Computed values

Compound  Symmetry  Method  Thermal expansion anisotropy (α_max − α_min along the cell axes) from 300 K to 1200 K in MD with a DFT-corrected potential [×10⁻⁶ K⁻¹]  Absolute value of the average linear CTE (300–1200 K) [×10⁻⁶ K⁻¹]
GdGaO₃  No. 62  PET-OMat corrected by r2SCAN  7.5  11.6